| compound | space group | system | method | remark | result |
|---|---|---|---|---|---|
| stannite-type CFTSe (101) | - | terminated by a half-occupied layer of Sn over Se, from the bulk band edges | r²SCAN | - | surface ionization energy 5.3 eV |
| Y2PSe | #141 | - | r²SCAN | - | Drude plasma frequency 4.52 eV; square root of the mean-square Fermi velocity 7.56 ×10⁵ m/s; figure of merit ρ0λ 19.1 ×10⁻¹⁶ Ω m²; lowest plasma frequency ωp 3.78 eV; maximum plasma frequency 4.84 eV; resistivity–mean free path product along the best axis 17.0 ×10⁻¹⁶ Ω m² |
| Na3In2RhO6 | #12 | - | r²SCAN | - | DOS effective mass md* of the conduction band 0.40 m0; effective density of states at the conduction band edge at room temperature 6.3e+18 per cm³; energy separation to the next conduction band 0.78 eV; hole effective mass mh* 5.8 m0; valence band DOS mass 13 m0; Nv at room temperature 1.1e+21 per cm³ |
| Hf7SiO16 | P1 | - | HSE | - | E_f -3.5 eV per atom |
| La2SiO4Te | Pbcm | - | r²SCAN | - | DOS effective mass md* of the conduction band 5.1 m0; effective density of states at the conduction band edge at room temperature 2.9e+20 per cm³; energy separation to the next conduction band 0.00 eV; hole effective mass mh* 0.98 m0; valence band DOS mass 1.9 m0; Nv at room temperature 6.6e+19 per cm³ |
| Fe2Co3Ge | #164 | - | r²SCAN | without LO-TO splitting | highest-frequency Γ mode without LO–TO splitting 269 1/cm |
| Cu2CoSiO5 | #12 | - | Boltzmann equation in r2SCAN+U | without scattering by spins | κL,max/κL,min at room temperature from the r²SCAN+U phonon BTE 2.33; κ_lat along the lowest-conductivity axis (T = 300 K, BTE, r²SCAN+U) 2.36 W/mK; mean phonon thermal conductivity κph at room temperature calculated using r2SCAN with a Hubbard U correction 3.69 W/mK |
| LaIrGa2Al4 | #123 | - | r²SCAN | - | Fermi-level DOS projected onto La 5d orbitals (per eV per La atom) 0.35; Fermi-level DOS projected onto La 4f orbitals (per eV per La atom) 0.11; Fermi-level DOS projected onto Ir 5d orbitals (per eV per Ir atom) 0.22; Fermi-level DOS projected onto Ga 4s orbitals (per eV per Ga atom) 0.018; Fermi-level DOS projected onto Ga 4p orbitals (per eV per Ga atom) 0.23; Fermi-level DOS projected onto Al 3p orbitals (per eV per Al atom) 0.23 |
| Y2Cu2Te | #187 | - | PBEsol + spin-orbit coupling | - | a-axis resistivity at room temperature 34 μΩ-cm; c-axis resistivity at room temperature 98 μΩ-cm |
| zinc blende gallium nitride | #216 | +1.5% shear strain between [110] and [001] | GGA-PBEsol | - | strain energy 1.213 meV/atom; σ_shear 2.297 GPa |
| Ga3AlP4 | Cm | - | r²SCAN | - | mean distance d_avg of the 4 nearest atoms from the P site 2.363 Å |
| Ti2SnN | #166 | - | PET-OMAD-S (machine-learned potential) | - | frequency of the lowest Γ-point optical mode (negative values denote imaginary frequencies) 85.14 1/cm |
| Pt2Zn3 | #43 | - | r²SCAN | - | reflectance dip wavelength 480 nm; reflectivity at the dip 44 % |
| HfRuRhIn | #215 | -1.5% biaxial strain in the (111) plane | GGA-PBEsol | - | average volume per atom 16 Å³ per atom |
| C12H14N4O6 | P-1 | - | r2SCAN+rVV10 | - | calculated direct band gap 2.92 eV |
| Ti2Co3Ge | #194 | - | r²SCAN | - | electric field gradient Vzz at Ti -0.48 ×10²¹ V/m²; EFG asymmetry (Ti) 0.00; absolute value of the nuclear quadrupole coupling constant of titanium 2.86 MHz; highest-frequency Ti NQR line 0.612 MHz; electric field gradient Vzz at Co 2.94 ×10²¹ V/m²; EFG asymmetry (Co) 0.37 |
| hexagonal NbN(10-10) contact to rhombohedral KNdS2(10-14) | - | - | r2SCAN+rVV10 with HSE06 band edges | this method failed a lab check: a barrier's change between two metals on one substrate; 4f levels left out | Ec − EF at the interface 1.66 eV; EF − Ev at the interface 1.42 eV |
| Ag2VO2(AsO4) | #2 | - | r²SCAN | - | maximum polar-mode LO frequency ωLO 967 1/cm |
| Ta3W2Mo | #65 | - | r²SCAN | - | Im ε_inter at ħω = 0.5 eV 31; Im ε_inter at ħω = 0.75 eV 25; Im ε_inter at ħω = 1 eV 24; Im ε_inter at ħω = 1.25 eV 23; Im ε_inter at ħω = 1.5 eV 24; Im ε_inter at ħω = 2 eV 15 |
| FrNi2Se3 | R-3m | - | r2SCAN+rVV10 shifted to the HSE06 gap | - | long-wavelength index of refraction 3.33; ion-clamped dielectric constant 11.1; refractive index at 589 nm 3.57; Δn(λ → ∞) 1.080; birefringence at 589 nm 1.164; direct-transition absorption onset at α = 1 × 10⁴ cm⁻¹ 1.06 eV |
| ordered Sn0.75Ge0.25S0.5Se1.5 | #156 | +2.4% uniaxial strain along [1-100] | optB88-vdW | doubtful: the gap is so narrow that the bands may be crossed or inverted | calculated Eg^dir 0.442 eV |
| RaSrMgP2 | #36 | - | r2SCAN+rVV10 | - | electric field gradient Vzz at Ra 24.0 ×10²¹ V/m²; EFG asymmetry (Ra) 0.86; electric field gradient Vzz at Sr 5.00 ×10²¹ V/m²; EFG asymmetry (Sr) 0.04; absolute value of the nuclear quadrupole coupling constant of strontium 36.9 MHz; highest-frequency Sr NQR line 6.15 MHz |
| ZnGa5ZrN7 | #4 | - | r²SCAN | - | magnetic moment per atom 0.0 Bohr magnetons per atom |
| Li2La3CmSb2O12 | P1 | - | HSE | - | calculated direct band gap 5.80 eV; calculated band gap including spin-orbit coupling 5.03 eV |